Simulation summary

Compound; Space group; System; Method; Remark; Result; measured
Rb3AuPb4; Pmmn; -; DFT-r2SCAN; -; "elastic constant (C44) 5.1 GPa; elastic constant (C55) 5.2 GPa; elastic constant (C66) 5.5 GPa"; -
Cu7Al; Fm-3m; -; DFT-r2SCAN; -; "permittivity at 633 nm (ε1) -11; permittivity at 633 nm (ε2) 6.4"; -
ZrTiVN3; Imm2; -; DFT-HSE06; -; theoretical band gap 0.00 eV; -
C4H9Cl2F3O3PSeSb; P21/c; -; r²SCAN+D3(BJ); -; "density 2.302 g/cm³; mean distance to the nearest neighbour 1.414 Å; lattice constant a 10.90 Å; lattice constant c 12.20 Å"; -
Ca3SbN; Pm-3m; (210) slab; DFT-r2SCAN; -; surface energy 1.10 J/m2; -
Ca3Ti2O7(100) [Cmc21]/CaGeN2(001) [I-42d] heterojunction; -; -; r²SCAN+rVV10 with HSE06 band edges; -; "valence offset (film less substrate) -1.65 eV; conduction offset (film less substrate) -1.63 eV"; -
Tl3PuSb2S6; P-1; -; r²SCAN+rVV10; -; "theoretical least direct gap 0.69 eV; theoretical band gap with spin-orbit coupling 0.32 eV"; -
MgLa2P2; P4/mbm; (101) slab, 10.6 Å film; DFT-r2SCAN; -; surface energy 1.43 J/m2; -
Cs3MgZn2F9; P-3m1; -; DFT-r2SCAN; -; "energy above hull 45 meV/atom; cohesive energy 3.96 eV/atom; density 5.38 g/cm³"; -
AgMn2GaSe4; I-42m; -; DFT-PBEsol; not the ground state; lowest optical phonon at the zone centre (negative if imaginary) 35.85 cm⁻¹; -
Y2RhPt3Al4; P-4m2; -; DFT-r2SCAN; -; formation energy -1.18 eV/atom; -
Mg5Ga4Al4; I4/m; (110) slab, 7.7 Å film; BEEF-vdW; -; work function 3.97 eV; -
Cu2CoSnS4; I-42m; -; BEEF-vdW; -; "lattice constant a 5.456 Å; lattice constant c 10.871 Å"; a = 5.402, c = 10.805 Å (stannite, 300 K)
LiCaFeN2; C2/m; -; DFT-r2SCAN; -; net magnetic moment 0.00 μB/atom; -
SmMn4Al8; I4/mmm; -; DFT-r2SCAN; -; "mean Bader charge (Sm) 1.36 e; mean Bader charge (Mn) -1.07 e; mean Bader charge (Al) 0.36 e"; -
LiNiTe2; R-3m; -; DFT-r2SCAN; -; volume 21.6 Å³/atom; -
V10Fe; C2/m; -; DFT-r2SCAN; -; site moments (Fe) -1.57 μB; -
Ca2Si5N8; Cc; at 300 K; DFT-r2SCAN; -; "lattice thermal conductivity 6.2 W/(m K); isotopically pure lattice thermal conductivity 6.3 W/(m K); lattice thermal conductivity in 100 nm grains 3.9 W/(m K); lattice thermal diffusivity 3.0 mm²/s; isochoric heat capacity 2.07 MJ/(m³ K); heat capacity weighted anharmonic linewidth percent of frequency 1.3"; -
Cu2In; C2/c; -; DFT-PBEsol; -; volume 14.5 Å³/atom; -
RuIrBi6; C2/m; -; r²SCAN+rVV10; -; "electrons per atom (filled shells, Ru 4d) 7.6; band centre from the Fermi level (filled shells, Ru 4d) -1.68 eV; electrons per atom (filled shells, Ir 5d) 8.2; band centre from the Fermi level (filled shells, Ir 5d) -2.39 eV; electrons per atom (filled shells, Bi 6s) 1.8; band centre from the Fermi level (filled shells, Bi 6s) -10.65 eV"; -
TiRhPt4; C2/m; -; DFT-r2SCAN; -; "elastic constant (C11) 411 GPa; elastic constant (C12) 197 GPa; elastic constant (C13) 173 GPa; elastic constant (C22) 391 GPa; elastic constant (C23) 177 GPa; elastic constant (C33) 445 GPa"; -
Sc5Ni4Ir; P4/mmm; -; DFT-r2SCAN; -; states at the Fermi level 0.57 per eV per atom; -
MnIrSi; Pnma; -; DFT-r2SCAN; -; "elastic constant (C11) 249 GPa; elastic constant (C12) 102 GPa; elastic constant (C13) 119 GPa; elastic constant (C22) 287 GPa; elastic constant (C23) 158 GPa; elastic constant (C33) 372 GPa"; -
NbN(100) [Fm-3m] on Te4O9(0001) [R-3]; -; -; r²SCAN+rVV10; this method failed a lab check: work of separation; work of separation 1.73 J/m²; -
Rb5Te3; I4/m; -; r²SCAN+rVV10; -; theoretical least direct gap with spin-orbit coupling 0.58 eV; -
Ga2Al2Hf3Sn2O16; C2/m; -; DFT-PBEsol; -; net magnetic moment 0.00 μB/atom; -
molybdenum sesquioxide; R-3c; neutral missing oxygen atom, O-rich; r²SCAN+U; -; change of net moment 0.0 μB; -
HoTe2O5Cl; P-1; -; r²SCAN+rVV10; 4f levels left out; theoretical band gap 3.26 eV; -
Ca3YRh8; R3m; -; DFT-r2SCAN; -; "nearest neighbours (Rh–Rh) 2.64 Å; nearest neighbours (Ca–Rh) 3.08 Å; nearest neighbours (Y–Rh) 3.09 Å"; -
Y4MgSe7; Cm; electron carriers; HSE06 + SOC; -; "Seebeck coefficient at 300 K (doping 1e+18 per cm³) -447 μV/K; Seebeck coefficient at 300 K (doping 1e+19 per cm³) -254 μV/K; Seebeck coefficient at 300 K (doping 1e+20 per cm³) -92 μV/K"; -
Sr2ScGaS5; Cmc21; fluorine substituting for sulfur, site 4a at 0 0.35 0.68; DFT-HSE06; further charges may be stable; "transition level above valence band (+1/0) 2.88 eV; transition level below conduction band (+1/0) 0.05 eV"; -
Co2FeAl; P4/mmm; (001) slab, terminated by Al over Co; DFT-r2SCAN; -; work function 3.78 eV; -